## In3GaO6 (space group Ia-3)
derived from the study of a defect (r2SCAN, against HSE06's band edges), and from the study of self-trapping (r2SCAN, with the carrier's self-interaction removed) results
energy to replace an electron hole with H⁺: -1.41 eV